Calculated properties

* Ti$_5$Mn$_4$Ru [#123]: PBEsol+DMFT Sommerfeld coefficient γ 39.28 mJ/(mol K²)
* Rb$_2$AgBr$_3$ [#62]: r2SCAN+rVV10 S$_{vib}$ at 50 K 73.2 J/(mol K), S$_{vib}$ at 100 K 154.2 J/(mol K), S$_{vib}$ at 200 K 251.4 J/(mol K), S$_{vib}$ at 298 K 309.6 J/(mol K), S$_{vib}$ at 600 K 413.4 J/(mol K), S$_{vib}$ at 1000 K 489.6 J/(mol K)
* amorphous Pd40Cu30P20Ni10: r2SCAN (remark: a learned potential made the glass) density of states at the Fermi level 0.37 per eV per atom, bare Sommerfeld coefficient 1.06 ×10⁻⁴ k_B/K per atom
* pyrochlore Nd$_2$Tc$_2$O$_7$: r2SCAN S$_{vib}$ at 50 K 16 J/(mol K), S$_{vib}$ at 100 K 57 J/(mol K), S$_{vib}$ at 200 K 147 J/(mol K), S$_{vib}$ at 298 K 226 J/(mol K), S$_{vib}$ at 600 K 393 J/(mol K), S$_{vib}$ at 1000 K 527 J/(mol K)
* SrLa2AlO [P4/mmm]: r2SCAN+rVV10 formation energy relative to the convex hull 42 meV/atom, cohesion energy 4.80 eV per atom, density of states at the Fermi level 0.40 per eV per atom, γ$_{bare}$ 4.70 mJ/(mol K²), density 5.27 g/cm³
* La$_{12}$Cu$_5$Al [#71]: r2SCAN formation energy relative to the convex hull 41 meV/atom, cohesion energy 4.01 eV per atom, density of states at the Fermi level 1.16 per eV per atom, γ$_{bare}$ 49.3 mJ/(mol K²), density 6.24 g/cm³
* CsCl-type ScRu: PBEsol+DMFT Sommerfeld coefficient γ 3.866 mJ/(mol K²)
* Zr$_2$MoFe$_3$ [#166]: r2SCAN formation energy relative to the convex hull 64 meV/atom, cohesion energy 5.29 eV per atom, density of states at the Fermi level 0.76 per eV per atom, γ$_{bare}$ 10.74 mJ/(mol K²), density 7.87 g/cm³
* TiZrGe$_2$Si$_2$ [#22]: PBEsol+DMFT Sommerfeld coefficient γ 5.484 mJ/(mol K²)
* YMoN3 [P21/m]: r2SCAN heat capacity C$_v$ at 50 K 13.0 J/(mol K), heat capacity C$_v$ at 100 K 37.5 J/(mol K), heat capacity C$_v$ at 200 K 72.0 J/(mol K), heat capacity C$_v$ at 298 K 91.5 J/(mol K), heat capacity C$_v$ at 600 K 113.5 J/(mol K), heat capacity C$_v$ at 1000 K 120.5 J/(mol K)
* VRuIrGa [#216], at 3 GPa: PBEsol+DMFT Sommerfeld coefficient γ 19.444 mJ/(mol K²)
* TiNb2Al [P4/mmm]: r2SCAN formation energy relative to the convex hull 41 meV/atom, cohesion energy 5.53 eV per atom, density of states at the Fermi level 1.05 per eV per atom, γ$_{bare}$ 9.92 mJ/(mol K²), density 6.32 g/cm³
* IrRhAl4 [C2/m]: PBEsol+DMFT Sommerfeld coefficient γ 3.036 mJ/(mol K²)
* Bi$_{12}$NiO$_{20}$ [#5]: r2SCAN+U heat capacity C$_v$ at 50 K 224 J/(mol K), heat capacity C$_v$ at 100 K 403 J/(mol K), heat capacity C$_v$ at 200 K 604 J/(mol K), heat capacity C$_v$ at 298 K 700 J/(mol K), heat capacity C$_v$ at 600 K 785 J/(mol K), heat capacity C$_v$ at 1000 K 808 J/(mol K)
* YCuBi₂ intermetallic [P4/nmm]: r2SCAN+rVV10 formation energy relative to the convex hull 77 meV/atom, cohesion energy 3.89 eV per atom, density of states at the Fermi level 0.29 per eV per atom, γ$_{bare}$ 2.76 mJ/(mol K²), density 9.76 g/cm³, energy of formation including the spin-orbit interaction -0.468 eV per atom
* RhPd$_2$Pt$_8$ [#12]: r2SCAN formation energy relative to the convex hull 7 meV/atom, cohesion energy 5.40 eV per atom, density of states at the Fermi level 1.38 per eV per atom, γ$_{bare}$ 35.8 mJ/(mol K²), density 18.73 g/cm³, energy of formation including the spin-orbit interaction -0.028 eV per atom
* LaCuAl$_3$ [#107]: r2SCAN, harmonic, at constant volume constant-volume heat capacity at 298 K (r2SCAN, harmonic approximation) 114.0 J/(mol K)
* MnB [#63]: PBEsol+DMFT Sommerfeld coefficient γ 24.10 mJ/(mol K²); vs lab value: MnB (Pnma): Sommerfeld coefficient 5.48 mJ/(mol K²)
* ScNb$_2$B$_6$ [#191]: PBEsol+DMFT Sommerfeld coefficient γ 4.932 mJ/(mol K²)
* La$_2$ScAg$_3$ [#123]: r2SCAN formation energy relative to the convex hull 31 meV/atom, cohesion energy 3.65 eV per atom, density of states at the Fermi level 0.92 per eV per atom, γ$_{bare}$ 13.08 mJ/(mol K²), density 7.21 g/cm³
* Ag$_2$Te$_2$Se [#2]: r2SCAN+rVV10 formation energy relative to the convex hull 91 meV/atom, cohesion energy 2.79 eV per atom, density of states at the Fermi level 0.17 per eV per atom, γ$_{bare}$ 1.95 mJ/(mol K²), density 7.05 g/cm³, energy of formation including the spin-orbit interaction 0.020 eV per atom
* YSb$_3$ [#25]: r2SCAN+rVV10 formation energy relative to the convex hull 99 meV/atom, cohesion energy 3.79 eV per atom, density of states at the Fermi level 0.05 per eV per atom, γ$_{bare}$ 0.48 mJ/(mol K²), density 6.26 g/cm³, energy of formation including the spin-orbit interaction -0.603 eV per atom
* CrSbS2 [R-3m]: r2SCAN formation energy relative to the convex hull 45 meV/atom, cohesion energy 3.66 eV per atom, density of states at the Fermi level 0.15 per eV per atom, γ$_{bare}$ 1.40 mJ/(mol K²), density 4.70 g/cm³, energy of formation including the spin-orbit interaction -0.677 eV per atom
* Ru$_2$RhAg [#47]: PET-OMAD-S (machine-learned potential) frequency of the lowest Γ-point optical mode (negative values denote imaginary frequencies) 117.2 1/cm, orientation-averaged linear thermal expansion coefficient α$_L$(300 K) 8.333 10⁻⁶/K, mode-averaged Grüneisen parameter at T = 300 K 1.788, isobaric heat capacity C$_p$ at T = 300 K 95.68 J/(mol K), third-law entropy at 298.15 K 130.36 J/(mol K)
* MnCoRhGa [#216]: r2SCAN S$_{vib}$ at 50 K 6.8 J/(mol K), S$_{vib}$ at 100 K 32.8 J/(mol K), S$_{vib}$ at 200 K 83.2 J/(mol K), S$_{vib}$ at 298 K 118.8 J/(mol K), S$_{vib}$ at 600 K 185.6 J/(mol K), S$_{vib}$ at 1000 K 236.0 J/(mol K)
* Suzuki phase Na$_6$CdCl$_8$: r2SCAN S$_{vib}$ at 50 K 57 J/(mol K), S$_{vib}$ at 100 K 189 J/(mol K), S$_{vib}$ at 200 K 400 J/(mol K), S$_{vib}$ at 298 K 540 J/(mol K), S$_{vib}$ at 600 K 796 J/(mol K), S$_{vib}$ at 1000 K 986 J/(mol K)
* ScRh$_6$Sn$_4$ [#187]: r2SCAN formation energy relative to the convex hull 151 meV/atom, cohesion energy 4.99 eV per atom, density of states at the Fermi level 0.38 per eV per atom, γ$_{bare}$ 10.0 mJ/(mol K²), density 9.66 g/cm³, energy of formation including the spin-orbit interaction -0.467 eV per atom
* NiZnSi [Imma]: PBEsol+DMFT Sommerfeld coefficient γ 3.345 mJ/(mol K²)
* Y$_3$InAg$_2$ [#164]: PBEsol orientation-averaged linear thermal expansion coefficient α$_L$(300 K) 13.92 10⁻⁶/K, mode-averaged Grüneisen parameter at T = 300 K 1.703, isobaric heat capacity C$_p$ at T = 300 K 152.88 J/(mol K), third-law entropy at 298.15 K 277.44 J/(mol K)
* CaIn15Sn4 [P4/mmm]: r2SCAN cohesion energy 2.58 eV per atom, density of states at the Fermi level 0.44 per eV per atom, γ$_{bare}$ 21.0 mJ/(mol K²), density 6.98 g/cm³, energy of formation including the spin-orbit interaction -0.028 eV per atom
* CsCuO$_2$ [#63]: r2SCAN heat capacity C$_v$ at 50 K 30.4 J/(mol K), heat capacity C$_v$ at 100 K 48.0 J/(mol K), heat capacity C$_v$ at 200 K 68.0 J/(mol K), heat capacity C$_v$ at 298 K 80.4 J/(mol K), heat capacity C$_v$ at 600 K 93.6 J/(mol K), heat capacity C$_v$ at 1000 K 97.6 J/(mol K)
* Rb3Pu2HfS6 [C2/m]: r2SCAN+rVV10 formation energy relative to the convex hull 17 meV/atom, cohesion energy 4.78 eV per atom, density of states at the Fermi level 0.51 per eV per atom, γ$_{bare}$ 14.4 mJ/(mol K²), density 5.78 g/cm³, energy of formation including the spin-orbit interaction -1.844 eV per atom